ordered ZnP0.5SbAs0.5 (Cc) by DFT-r2SCAN => mean atomic volume 25.3 Å^3/atom
TaRu on InP(001) by DFT-r2SCAN => interface energy E_int 0.28 J/m²
C13H13N3O5 (P-1) by r2SCAN+rVV10 shifted to the HSE06 gap => static index of refraction (electronic only) 2.11, optical dielectric constant 4.47, birefringence Δn at long wavelengths 1.206, refractive-index anisotropy at 589 nm 3.716, lowest photon energy with direct absorption coefficient α_dir ≥ 1 μm⁻¹ 2.09 eV
spinel ZnFe2O4 (Fd-3m) by r2SCAN+U (remark: without scattering by spins) => κph,a (300 K, r2SCAN+U BTE) 19.81 W/(m·K), b-axis κL at room temperature from the phonon BTE with r2SCAN+U 19.81 W/(m·K), c-axis lattice thermal conductivity at room temperature from the Boltzmann transport equation with r2SCAN+U 19.81 W/(m·K), lattice thermal conductivity along the most conductive direction at room temperature (BTE, r2SCAN+U) 19.81 W/(m·K), directionally averaged isotopically pure lattice thermal conductivity κ_lat at room temperature from the Boltzmann transport equation with r²SCAN+U 20.13 W/(m·K); vs measured: thermal conductivity 0.0406 W/(cm K) (ceramic, 293 K, sintered at 1300 C), thermal conductivity 6.28 W/(m K) (normal spinel, 298 K, approximate value)